Simulation summary

[DFT (r2SCAN)] La2Ru (space group Pnma, no. 62): colour parameter L* = 77, colour parameter a* = -1, b* value = -4, chroma C* = 4
[r2SCAN+rVV10] NiBi3 (space group Im-3, no. 204): colour parameter L* = 83, colour parameter a* = 0.00, b* value = 4, chroma C* = 4